Compound; Space group; Functional; Remark; Result
Ge2 S3 Se1; No. 8; DFT-LDA; -; "volume of the conventional unit cell 296.1 Å³; number of atoms in the cell 12"
Au2 Ba1 S1 Se3 Sn1; No. 1; PET-OMat-S (machine-learned potential); -; "volume of the conventional unit cell 239.6 Å³; number of atoms in the cell 8"
L21 GdAg2In; -; PET-OMat-S (machine-learned potential); -; volume of the conventional unit cell (Z = 4) 350.1 Å³
perite (PbBiO2Cl); -; MACE-MPA-0 (machine-learned potential); -; "volume of the conventional unit cell 411.4 Å³; number of atoms in the cell 20"
orthorhombic LiInSe2; -; MACE-MPA-0+D3(BJ) (machine-learned potential); -; volume of the conventional unit cell (16 atoms) 408.4 Å³
Mn3 Ni7; No. 12; MACE-MPA-0 (machine-learned potential); not the ground state; volume of the conventional unit cell (20 atoms) 232.4 Å³
Cu2 Mg3 Rh1; No. 123; MACE-MPA-0 (machine-learned potential); -; volume of the conventional unit cell (Z = 1) 92.89 Å³
Hf2Fe2In; P4/mbm; GGA-PBE; -; "volume of the conventional unit cell 174.2 Å³; number of atoms in the cell 10; volume per atom 17.42 Å³"
Ru1 Ta2; No. 164; r2SCAN meta-GGA; -; "volume of the conventional unit cell 97.86 Å³; number of atoms in the cell 6"
Be1 Nd1 Si1; No. 194; GGA-PBE; -; "volume of the conventional unit cell (Z = 2) 115.0 Å³; volume per atom 19.16 Å³"
Cl8 Ga2 In1 Tl1; No. 147; r2SCAN+rVV10; -; "volume of the conventional unit cell 358.4 Å³; number of atoms in the cell 12"
Bi1 Cu1 O2; No. 15; HSE06 hybrid DFT; -; "volume of the conventional unit cell (Z = 4) 294.4 Å³; volume per atom 18.40 Å³"
skutterudite LaRu4P12; -; GGA-PBEsol; -; "volume of the conventional unit cell 519.1 Å³; number of formula units Z 2"
vacancy-ordered double perovskite Rb2HfCl6; No. 225; r2SCAN+rVV10; -; "volume of the conventional unit cell 1008 Å³; number of formula units Z 4"
Ni1 Pd2 Pt1; No. 139; GGA-PBE; -; "volume of the conventional unit cell 115.4 Å³; number of formula units Z 2"
Pt5SnSb; P4/mmm; DFT-LDA; -; volume of the conventional unit cell (7 atoms) 119.8 Å³